VScSi (space group P4/nmm, #129) by DFT (r2SCAN) -> cell volume V (6 atoms) 99.42 Å³
Ba5Ca (space group Cmmm) by DFT (r2SCAN) -> cell volume (Z = 2) 744.8 Å³
Ge3SSe2 (space group Immm, #71) by PET-MAD-S 1.6 (machine-learned potential) -> unit cell volume 259.1 Å³, number of formula units Z 2
CaBaAsF (space group P4/nmm, #129) by DFT (r2SCAN) -> cell volume (Z = 2) 214.2 Å³, volume per atom 26.78 Å³
Ta2Al (space group I4/mcm) by PET-MAD-S 1.6 (machine-learned potential) -> conventional cell volume (12 atoms) 204.3 Å³
Ca2Rb4CsAs3 (space group I4/mmm, #139) by DFT-PBE -> cell volume 758.1 Å³, number of formula units Z 2
MgHf5 (space group P4/mmm, #123) by MACE-MPA-0 (machine-learned potential) -> volume of the unit cell 134.6 Å³, number of atoms in the cell 6
In3AuNi (space group P2/m, #10) by MACE-MPA-0 (machine-learned potential) -> volume of the conventional unit cell (Z = 2) 207.8 Å³
MgSe (space group R3m) by DFT (r2SCAN) -> cell volume (hexagonal axes) 628.4 Å³, number of formula units Z 12
AlHo7Ba12O24 (space group R-3, #148) by hybrid DFT (HSE06) -> unit cell volume (hexagonal axes, 132 atoms) 2269 Å³
β-TeO3 by TM -> volume of the conventional unit cell (hexagonal axes, Z = 6) 274.4 Å³
Si5GeP8 (space group Cc, #9) by DFT-PBEsol -> unit cell volume (56 atoms) 1127 Å³